Calculated properties

aluminium iodide [P2$_1$/c, no. 14] / GGA-PBE / formation energy -0.67 eV per atom; vs measured: formation enthalpy = -75.2 kcal/mol (298 K)
Hf$_3$Zr$_3$C [P1, no. 1] / r2SCAN+SOC / formation energy -0.28 eV per atom